Re₃TlSe₄Cl₂ [P1̄, no. 2] by r²SCAN + SOC -> spin splitting ΔEVB 0.00 meV, valence-band linear Rashba/Dresselhaus spin-splitting coefficient 0.00 eV Å, magnitude of the conduction-band spin splitting 0.00 meV, conduction-band spin-splitting constant α 0.00 eV Å
Zn₂FeMn [I4/mmm, no. 139] by r2SCAN meta-GGA -> first-neighbor distance r(Mn–Fe) 2.64 Å, Zn–Zn nearest-neighbor distance 2.64 Å
SrCaY4O8 [Amm2] by mTASK -> calculated energy band gap 5.1 eV
La₅AsP₄ [Immm, no. 71] by r²SCAN+rVV10 -> first-neighbor distance r(La–P) 3.02 Å, first-neighbor distance r(La–As) 3.04 Å
C₁₄H₂₈CoN₂O₁₂ [P1̄, no. 2] by r²SCAN+U+rVV10 -> elastic constant C24 2.1 GPa, elastic constant C25 -1.5 GPa, elastic constant C26 3.8 GPa, elastic constant C34 -4.2 GPa, elastic constant C35 5.3 GPa, elastic constant C36 1.0 GPa
YbCsSe₂ [P6₃/mmc, no. 194] by r²SCAN+rVV10 -> ratio of bulk modulus to shear modulus 1.89, longitudinal speed of sound 3.23 km s⁻¹, transverse acoustic velocity 1.80 km s⁻¹, Debye sound velocity vD 2.00 km s⁻¹, Debye temperature θD 189 K, κph,min 0.38 W/mK
V₄₀SiC₁₆ [P1, no. 1], spin-unpolarized by r2SCAN meta-GGA -> ρ_calc 6.17 g/cm³, cohesive energy (E_coh) 5.93 eV/atom, total density of states (TDOS) at EF 0.513 per eV per atom
Sr2Lu2O5 [Pbam] by r2SCAN meta-GGA -> formation energy from the elements -3.4 eV/atom
TmNaS₂ [R3̄m, no. 166] by r2SCAN meta-GGA -> G 35.8 GPa, modulus of elasticity 87.5 GPa, lateral contraction ratio ν 0.22, ρ_calc 4.86 g/cm³, inverse volume compressibility 50.8 GPa, AU 0.40
Sc₂Ba₃O₆ [I4/mmm, no. 139] by r2SCAN meta-GGA -> clamped-ion permittivity ε∞ computed with the r2SCAN functional 3.99
Lu2CoGe6 [Amm2] by Ziman's formula (on r²SCAN's electron-phonon coupling, with PBEsol's spin-orbit correction) -> relative increase in electron-phonon resistivity with temperature at 300 K in r²SCAN (spin-orbit correction included, if any) 0.354 % per K
Hf3Sn2S8 [C2/m] by r2SCAN meta-GGA -> elastic constant C11 27.6 GPa, elastic constant C12 7.4 GPa, elastic constant C13 16.9 GPa, elastic constant C22 94.0 GPa, elastic constant C23 32.9 GPa, elastic constant C33 84.3 GPa